Simulation summary

[Eliashberg theory (on r²SCAN's linear response, with PBEsol's spin-orbit correction)] HfZrW4 in F-43m: Sommerfeld coefficient γ in r2SCAN, with any correction for spin-orbit coupling = 6.74 mJ/(mol K²), superconducting temperature by anisotropic Eliashberg theory in r2SCAN, with any correction for spin-orbit coupling = 0.0 K, electron-phonon coupling λ = 0.20, superconducting temperature by isotropic Eliashberg theory = 0.0 K, product of λ and the phonons' mean square energy in r2SCAN, with any correction for spin-orbit coupling = 72 meV², logarithmic mean energy of the phonons that couple in r2SCAN, with any correction for spin-orbit coupling = 17.5 meV
[r²SCAN with the coupling to phonons] cubic Be7Ni in Fm-3m, spin-orbit: if heavy: Sommerfeld coefficient γ in r2SCAN, with any correction for spin-orbit coupling = 5.68 mJ/(mol K²)
[Eliashberg theory (on r²SCAN's linear response, with PBEsol's spin-orbit correction)] tetragonal SnLiK in I4/mmm: Sommerfeld coefficient γ in r2SCAN, with any correction for spin-orbit coupling = 1.85 mJ/(mol K²), superconducting temperature by anisotropic Eliashberg theory in r2SCAN, with any correction for spin-orbit coupling = 0.0 K, electron-phonon coupling λ = 0.16, superconducting temperature by isotropic Eliashberg theory in r2SCAN, with any correction for spin-orbit coupling = 0.0 K, product of λ and the phonons' mean square energy in r2SCAN, with any correction for spin-orbit coupling = 52 meV², logarithmic mean energy of the phonons that couple in r2SCAN, with any correction for spin-orbit coupling = 11.4 meV
[r²SCAN with the coupling to phonons] tetragonal Pd3Mg2Sc3 in P4mm, spin-orbit: if heavy: Sommerfeld coefficient γ in r2SCAN, with any correction for spin-orbit coupling = 11.91 mJ/(mol K²)